1. VRh6Pt (P4/mmm): DFT-r2SCAN bulk resistivity times mean free path along the axis where the product is largest 6.56 ×10⁻¹⁶ Ω m²
2. CaIr₂ (P6₃/mmc): DFT-r2SCAN Ir 5d electron count per atom (filled states) 8.1, band center ε_5d − EF of occupied Ir states -2.86 eV
3. Cd₄PbSn₃S₈ (Pmm2): revM06 calculated E_gap 2.17 eV
4. Sn₃TeSeS (P2₁/m), electrons: r²SCAN+SOC (remark: The undoped crystal's own electrons and holes change the coefficient by 10 μV/K or more up to 10¹⁸ per cm³ at 600 K and up to 10¹⁹ at 900 K, and the second set's often at heavier doping and lower temperature too. Those values hang on the gap, and on giving electrons and holes the same relaxation time. r2SCAN usually makes a gap too narrow. HSE06 gives these bands a gap of 0.54 eV) S (300 K, doping 1e+18 cm⁻³) -337 μV/K, S (300 K, doping 1e+19 cm⁻³) -156 μV/K, S (300 K, doping 1e+20 cm⁻³) -46 μV/K
5. WMoTe4 (Cmm2): HSE06+SOC 600 K intrinsic carrier concentration 3e+15 per cm³, 900 K intrinsic carrier concentration 2.3e+17 per cm³
6. AgRhS₂ (P2₁/m): DFT-r2SCAN calculated E_gap 0.90 eV
7. Zr3Zn (Pmmm): DFT-PBEsol bulk modulus 101 GPa
8. AgCuAuI₂Br₂ (C2): r²SCAN-L D(E) averaged from about 0.4 eV below to about 0.4 eV above EF 0.865 states/eV per atom
9. alpha-Mg₂C₃, at 12 GPa: DFT-HSE06 calculated E_gap 2.33 eV
10. Sr₂(CN₂)Cl₂ (C2/m), Sr vacancy (V_Sr), in the growth that favours it most: r²SCAN with HSE06 band edges formation energy (charge +2, Fermi level at VBM) 5.70 eV, formation energy (charge 0, Fermi level at VBM) 5.98 eV, formation energy (charge -1, Fermi level at VBM) 7.04 eV, formation energy (charge -2, Fermi level at VBM) 9.18 eV
11. K₂GeBr₄ (C2/m), +0.5% biaxial strain in the (001) plane: DFT (LDA) calculated E_gap 2.21 eV
12. VCr2Ga2 (C2/m): DFT-r2SCAN elastic constant C46 14.8 GPa
13. Ca₂Pt₇ (R3̄m): DFT-r2SCAN E_f -0.75 eV atom⁻¹
14. Cs₂PbO₃ (Cmcm): DFT-r2SCAN Vzz(Cs) -5.93 ×10²¹ V/m², EFG asymmetry (Cs) 0.30, Cs quadrupolar coupling constant CQ (absolute value) 0.491 MHz, highest-frequency Cs NQR line 0.104 MHz, Vzz(Pb) -15.8 ×10²¹ V/m², EFG asymmetry (Pb) 0.73
15. zircon-type YPO₄, Hf dopant on an Y site (Hf_Y): r²SCAN with HSE06 band edges E_ZPL (hole capture, initial charge 0) 5.95 eV
16. La₅Ge₂C₂ (Pnma): r²SCAN+rVV10 net spin moment 0.00 μB/atom